Simulation summary

## monoclinic La$_6$Bi$_2$Sb$_3$Se [C2/m]
r²SCAN+rVV10 results
46 component of the elastic stiffness tensor in Voigt notation: -9.1 GPa

## rhombohedral HgHfF$_6$ [R-3]
AM05 results
remark: doubtful: it relaxed to a cell whose proportions differ from the given one's by over 8%
lowest zone-center optical phonon frequency (negative if imaginary): 71.79 1/cm